DFT results

According to DFT (r2SCAN), TaLaCa2O6 (Pc, monoclinic) has an rms vibrational amplitude of calcium along a single axis at T = 298 K of 0.085 Å, an rms vibrational amplitude of lanthanum along a single axis at T = 298 K of 0.080 Å, an rms vibrational amplitude of tantalum along a single axis at T = 298 K of 0.061 Å and an rms vibrational amplitude of oxygen along a single axis at T = 298 K of 0.094 Å.
According to HSE06+SOC, electrons as charge carriers in AlCuCOCl4 (P-1, triclinic) (remark: The electrons are so heavy that they may hop rather than move in bands, which the calculation assumes) has a 900 K Seebeck coefficient when doped to 1e+18 carriers per cubic centimeter of -840 uV/K, a 900 K Seebeck coefficient when doped to 1e+19 carriers per cubic centimeter of -642 uV/K, a 900 K Seebeck coefficient when doped to 1e+20 carriers per cubic centimeter of -443 uV/K and a 900 K Seebeck coefficient when doped to 1e+21 carriers per cubic centimeter of -243 uV/K.
At the DFT (r2SCAN) level, Ta4NbV3Fe4 (P2/m) shows a Nb-site bond length averaged over the 6 nearest neighbours of 2.495 Å.
According to DFT (r2SCAN), PbAg3F7 (Cm, monoclinic) has a 2p orbital population per F atom (occupied states) of 5.6 and a fluorine 2p band centre (filled states only, valence band top at zero) of -3.90 eV.